Ga2In3As2P3 (No. 160) was studied in r2SCAN, where its lowest optical phonon at the zone centre (negative if imaginary) equals 37.31 cm⁻¹.
Within PBEsol, RhAlSr2O6 (No. 225) (remark: the magnetic order is undecided) is found to have a largest atomic moment of 0.49 μB, a magnetisation of 0.00 T, a size of the spin polarisation at Fermi level of 0.00 % and a lead of parallel spins over the best other order of -5 meV per magnetic atom.
Within HLE16, NiAs-type magnesium sulphide is found to have a mean electronic relative permittivity of 4.530, a long-wavelength refractive index (mean over directions) of 2.128 and a birefringence (extraordinary less ordinary index) of -0.008. Experiment gives MgS (B1, Fm-3m) a refractive index of 2.271 (at 589 nm). Experiment gives MgS (rock-salt, Fm-3m) an electronic permittivity of 5.11.
C4H8Br2CuN2O4 (No. 15) was studied in r2SCAN+rVV10, where its gap slope with pressure equals -14.1 meV/GPa, its calculated gap slope with log volume equals 0.31 eV, its calculated least direct gap slope with log volume equals 0.30 eV, its log moment slope with log volume equals 0.10 and its hydrostatic bulk modulus equals 21.9 GPa.
Pd6Fe2V (No. 69) was studied in r2SCAN, where its site moments (V) equals -1.79 μB and its site moments (Fe) equals 3.36 μB.
Within r2SCAN, AuNi3P8 (No. 148) is found to have an elastic constant (C15) of -2.6 GPa.
Within r2SCAN with HSE06 band edges, nitrogen incorporated on the oxygen sublattice in sanmartinite (zinc tungstate) (4g (0.24, 0.12, 0.6)) (remark: further charges may be stable) is found to have a unpaired electrons (charge +3) of 0.00, a unpaired electrons (charge +2) of 1 and a unpaired electrons (charge -1) of 0.00.
Within G0W0+BSE, C2HgN2Se2 (P21/c) is found to have a binding energy of the lowest direct exciton of 1.042 eV, an energy of the lowest bright exciton of 3.919 eV and a refractive index at 589 nm with excitons of 2.018.
Within r2SCAN, B33 HfPt (Cmcm) is found to have an elastic constant (C11) of 226 GPa, an elastic constant (C12) of 121 GPa, an elastic constant (C13) of 174 GPa, an elastic constant (C22) of 321 GPa, an elastic constant (C23) of 154 GPa and an elastic constant (C33) of 302 GPa.
The (221) surface of Y2Rh3AuHg2 (Cmmm) was studied in r2SCAN+rVV10, where its work function equals 4.3 eV.
GaSb/In0.75Al0.25As0.75Sb0.25 on GaSb(001) was studied in HSE06+SOC, where its electron barrier from the first layer into the second equals -0.525 eV, its hole barrier from the first layer into the second equals 0.467 eV, its calculated first layer's gap equals 0.589 eV and its calculated second layer's gap equals 0.531 eV.
Al3AuIr2Hf3 (No. 189) was studied in r2SCAN, where its plasma frequency equals 3.43 eV, its rms Fermi velocity equals 6.88 ×10⁵ m/s, its resistivity times mean free path equals 29.1 ×10⁻¹⁶ Ω m², its lowest plasma frequency equals 0.69 eV, its highest plasma frequency equals 5.86 eV and its resistivity times mean free path along best axis equals 9.98 ×10⁻¹⁶ Ω m².
Within r2SCAN, tetragonal yttrium disilicide is found to have a vibrational free energy (50 K) of 39 meV/atom, a vibrational free energy (100 K) of 36 meV/atom, a vibrational free energy (200 K) of 21 meV/atom, a vibrational free energy (298 K) of -5 meV/atom, a vibrational free energy (600 K) of -124 meV/atom and a vibrational free energy (1000 K) of -342 meV/atom.
MoAlBa2O6 (No. 139) was studied in r2SCAN+U, where its net magnetic moment equals 0.0 μB/atom.
Pt6Fe2B (No. 225) was studied in r2SCAN, where its states at the Fermi level equals 0.30 per eV per atom.
Within r2SCAN, Al2C (No. 164) is found to have a resistivity times mean free path along worst axis of 26.5 ×10⁻¹⁶ Ω m².